r2SCAN+rVV10 gives BiSbAs2 in Pm an E_hull of 5 meV atom⁻¹, a cohesive energy Ec of 2.89 eV atom⁻¹, a DOS at the Fermi level of 0.07 per eV per atom, a band value of the electronic specific heat coefficient of 0.60 mJ/(mol K²), a ρ of 7.36 g/cc and a heat of formation with spin-orbit effects included of 0.007 eV atom⁻¹.